DFT results

crystal, symmetry, system, functional, remark, result
Mg14GaAl, "Amm2, no. 38", -, r2SCAN meta-GGA, -, computed band gap 0.00 eV
C10H8Cl2O4, P-1, -, r²SCAN+rVV10 shifted to the HSE06 gap, -, refractive index in the long-wavelength limit 1.75; electronic contribution to the dielectric constant 3.08; 589 nm refractive index 1.80; long-wavelength birefringence 0.335; birefringence at 589 nm 0.383; ν_d 22
Ca3PSb, "Pmmn, no. 59", lattice fixed to that of Sr3PSb, TASK, -, median photon energy of the optical transitions 4.417 eV
AuAl, Cmcm, -, PET-MAD-S 1.6 (machine-learned potential), -, volume per atom 17.0 Å^3/atom
Cs2Hg6S7, P42nm, -, r2SCAN meta-GGA, -, atomisation energy per atom 2.18 eV atom⁻¹
Ti3Ir2Zn, "P-3m1, no. 164", -, r2SCAN meta-GGA, -, unscreened Drude plasma energy 4.06 eV; minimum unscreened plasma energy over polarizations 3.14 eV; lowest plasmon excitation energy 15.15 eV; quasi-static Q_LSPR (−ε_1/ε_2) at 633 nm 0.10; solar absorptance α_s (opaque) 42 %; T_lum (film thickness 10 nm) 27 %
Cs2Rb2HgSb2, R-3m, +2% biaxial strain in the (0001) plane, PBEsol+D3, -, direction-averaged hole mass m_h (harmonic mean) 1.217 m0
ScCo2Sn, P4/mmm, P4/mmm order with 67% unlike pairs, r2SCAN meta-GGA, doubtful, orbital moment of the most magnetic element 0.032 Bohr magnetons; relative energy E_rel (reference: Fm-3m ordering) 106.7 meV/atom
Fr2TlMo3F12, "R-3m, no. 166", -, r²SCAN+U shifted to the HSE06 gap, -, refractive index in the long-wavelength limit 1.64; electronic contribution to the dielectric constant 2.69; 589 nm refractive index 1.66; long-wavelength birefringence 0.038; birefringence at 589 nm 0.041; ν_d 39
C8H16Br4S2Te, "P2_1/c, no. 14", -, r²SCAN+rVV10, -, electron effective mass 6.10 m0
Al6SbAs5, Cm, on the lattice of Ga6SbAs5, HSE06 hybrid DFT, -, computed minimum vertical band gap 0.775 eV
Ag2HgSiS4, "I-42m, no. 121", conduction electrons, HSE06+SOC, -, maximum power factor per unit relaxation time (PF/τ) at 300 K 1.9 ×10¹⁰ W/(m K² s); maximum power factor per unit relaxation time (PF/τ) at 600 K 6.4 ×10¹⁰ W/(m K² s); maximum power factor per unit relaxation time (PF/τ) at 900 K 16 ×10¹⁰ W/(m K² s)
Y2PaMoO8, "Cmmm, no. 65", -, r2SCAN meta-GGA, -, energy above the convex hull 147 meV/atom; atomisation energy per atom 6.91 eV atom⁻¹; crystal density 6.23 g/cm^3; SOC-corrected formation energy -3.340 eV atom⁻¹
Ba7Au5, "C2/m, no. 12", -, r2SCAN meta-GGA, -, D(E_F) 0.64 per eV per atom
Th2OsAg, "P2_1/m, no. 11", -, r2SCAN meta-GGA, -, formation energy from the elements -0.29 eV atom⁻¹
HfMo2N2, "Immm, no. 71", -, HSE06 hybrid DFT, -, wavenumber of the lowest-lying optical phonon at the Brillouin zone centre (negative if imaginary) -47.93 cm⁻¹
BaMg2Ge2, "I4/mmm, no. 139", -, r2SCAN meta-GGA, -, transport spin polarisation P_t (negative for minority spin) 0.00 %; lowest plasma frequency ω_p along any direction 1.93 eV; plasma frequency maximized over polarization directions 1.98 eV; ρ_0λ 63.4 10⁻¹⁶ Ω m²; minimum ρλ over the transport axes 60.0 10⁻¹⁶ Ω m²; resistivity–mean free path product along the least favorable axis 65.2 10⁻¹⁶ Ω m²
Ag3NiNbO5, P21, -, r²SCAN+U, -, formation energy from the elements -1.40 eV atom⁻¹
olivine-type Ca2GeO4, -, "La atom occupying a Ca lattice site, 4c site (0.22, 0.25, 0.49), most favorable growth conditions for this defect", r²SCAN with HSE06 band edges, -, formation energy (E_F = E_g/2) -0.66 eV
In3GaO6, "Cmc2_1, no. 36", -, r²SCAN+SOC, "The undoped crystal's own electrons and holes change the coefficient by 10 μV/K or more up to 10¹⁸ per cm³ at 900 K, and the second set's often at heavier doping and lower temperature too. Those values hang on the gap, and on giving electrons and holes the same relaxation time. r2SCAN usually makes a gap too narrow. HSE06 gives these bands a gap of 2.24 eV", intrinsic electrical conductivity divided by the relaxation time at 900 K 0.0032 ×10¹⁸ per Ω m s
Zn2GeSiN4, "P2_1, no. 4", -, r2SCAN meta-GGA, -, constant-volume specific heat capacity at 298 K 0.463 J/(g K)
LuBr3, R-3, -, r²SCAN+rVV10, -, effective hole mass parallel to the ab plane 3.5 m0; hole effective mass along the c axis 0.62 m0
CaAlIrO6, "P-31c, no. 163", -, HSE06 hybrid DFT, -, magnitude of the largest Ir magnetic moment within atomic spheres 0.84 Bohr magnetons; magnitude of the largest O magnetic moment within atomic spheres 0.23 Bohr magnetons
Zr2Sn, "I4/mcm, no. 140", -, HSE06 hybrid DFT, -, electronic DOS in a window of about ±0.2 eV centered on the Fermi energy 0.374 states/eV per atom; G_Hill 73.47 GPa; E_Hill 181.2 GPa; single-crystal elastic constant C11 189.4 GPa; single-crystal elastic constant C12 72.57 GPa; single-crystal elastic constant C13 67.38 GPa